Simulation summary

Pt3Cd7 [No. 44] was studied in DFT-r2SCAN, where its mass density equals 10.34 g/cc, its formation energy with respect to competing phases equals 55 meV atom⁻¹, its crystal binding energy relative to isolated atoms equals 2.74 eV/atom and its N(EF) equals 0.27 per eV per atom.